Computed values

According to SevenNet-l3i5 (machine-learned potential), PdAl2 (Fm-3m) has a unit-cell volume of 209.6 Å³, a number of atoms in the cell of 12 and a volume per atom of 17.46 Å³.

At the PBE+D3 level, Ag2S (disilver sulfide) (Pn-3m) shows a unit-cell volume of 157.7 Å³, a number of formula units Z of 2 and a volume per atom of 26.28 Å³.